First-principles data

formula & symmetry & functional & result \\
\hline
Fe4MgCu3O12 & Im-3, no. 204 & r2SCAN+U & energy above hull 108 meV/atom; states at Fermi level 0.19 per eV per atom; unenhanced Sommerfeld coefficient 9.2 mJ/(mol K²); density 5.37 g/cm³ \\
Rh3Fe2V & Cmmm, no. 65 & r2SCAN meta-GGA & energy above hull 50 meV/atom; cohesive energy 5.32 eV/atom; states at Fermi level 0.69 per eV per atom; unenhanced Sommerfeld coefficient 9.72 mJ/(mol K²); density 9.74 g/cm³ \\
Ti3Rh2Pd2 & C2/m & r2SCAN meta-GGA & energy above hull 54 meV/atom; cohesive energy 5.42 eV/atom; states at Fermi level 0.79 per eV per atom; unenhanced Sommerfeld coefficient 13.02 mJ/(mol K²); density 8.90 g/cm³ \\
Y3Se2 & R-3m & r2SCAN+rVV10 & energy above hull 0.0 meV/atom; cohesive energy 5.33 eV/atom; states at Fermi level 0.49 per eV per atom; unenhanced Sommerfeld coefficient 5.75 mJ/(mol K²); density 5.37 g/cm³ \\
AuPt2 & P-3m1, no. 164 & r2SCAN meta-GGA & energy above hull 38 meV/atom; cohesive energy 4.89 eV/atom; states at Fermi level 1.17 per eV per atom; unenhanced Sommerfeld coefficient 8.31 mJ/(mol K²); density 20.36 g/cm³; formation energy with spin-orbit coupling 0.027 eV/atom \\
La3Cu9In2 & Immm & r2SCAN meta-GGA & energy above hull 71 meV/atom; cohesive energy 3.88 eV/atom; states at Fermi level 0.55 per eV per atom; unenhanced Sommerfeld coefficient 18.2 mJ/(mol K²); density 7.88 g/cm³ \\
GaZnSr2 & P4/mmm, no. 123 & r2SCAN meta-GGA & energy above hull 74 meV/atom; cohesive energy 2.26 eV/atom; states at Fermi level 0.65 per eV per atom; unenhanced Sommerfeld coefficient 6.12 mJ/(mol K²); density 4.40 g/cm³ \\
La4NiSn & P21/m & r2SCAN meta-GGA & energy above hull 41 meV/atom; cohesive energy 4.38 eV/atom; states at Fermi level 0.68 per eV per atom; unenhanced Sommerfeld coefficient 9.54 mJ/(mol K²); density 6.55 g/cm³; formation energy with spin-orbit coupling -0.446 eV/atom \\